Simulation summary

We ran r²SCAN on BaInSn [#187] and found that its absorption of a small sphere in water (400 to 700 nm) is 15 μm²/μm³ and its absorption of a small sphere in water (700 to 1350 nm) is 8.4 μm²/μm³.
When a Mg-on-Cu substitution (MgCu) in Pt7Cu [#225] (site fraction 1/4) is calculated with GGA-PBEsol (remark: doubtful), the substitution energy is -2.13 eV.
We ran HSE06+SOC on holes in SrMgH4 [Cmc21] and found that its highest power factor over relaxation time (with a coefficient of at least 100 microvolt per K, 300 K) is 3.7 ×10¹⁰ W/(m K² s).
We ran r2SCAN+rVV10 on RbYbInTe3 [#63] and found that its mean Bader basin volume (Rb) is 29.9 Å³, its mean Bader basin volume (Yb) is 17.9 Å³, its mean Bader basin volume (In) is 23.1 Å³ and its mean Bader basin volume (Te) is 49.1 Å³.
We ran r²SCAN on Sc10RuZn3 [#194] and found that its calculated band gap is 0.00 eV.
When Ba4ZnIr2O10 [Cmc21] is calculated with r²SCAN, the electron density of states mass is 13 m_e, the effective density of conduction states at 300 K is 1.2e+21 per cm³, the distance to the next conduction band of its spin is 0.00 eV, the hole mass is 16 m_e, the hole density of states mass is 9.2 m_e and the effective density of valence states at 300 K is 7e+20 per cm³.
When diffusion of the Ca_Ga-Vac_Ga complex in zinc-blende gallium(III) arsenide [#216] (charge state -4) is calculated with HSE (remark: The guest and the vacancy have formal charges of one sign, so they may repel, and be kept together only by the definition; The r2SCAN search in 216 sites also met a path whose top is at only about 1.9 eV; The lowest form's or the saddle's largest moves, in the smaller cell and then in HSE06, add up to over 0.8 Å, so HSE06's value is less sure), the migration barrier (in all three dimensions) is 2.09 eV.
We ran r²SCAN on AgCrHfS4 [P2/m] and found that its mean spins with what they induce (Cr) is 3 μB.
We ran r²SCAN on FrTl(SeO4)2 [R-3] and found that its electron effective mass is 0.71 electron masses.
We ran HSE on a tellurium–zinc divacancy (VTe–VZn) in cubic zinc telluride (remark: shallow levels aren't counted) and found that its highest stable charge is 0 e and its lowest stable charge is -2 e.
We ran MACE-MPA-0 (machine-learned potential) on FeCoSi2 [#123] and found that its volume is 10.2 Å³ per atom.
We ran HSE06+BSE on ordered CuGa0.5Al0.5O2 [#164] (at 4 GPa) and found that its binding energy of the lowest direct exciton is 0.524 eV, its energy of the lowest bright exciton is 3.580 eV and its refractive index at 589 nm with excitons is 2.480.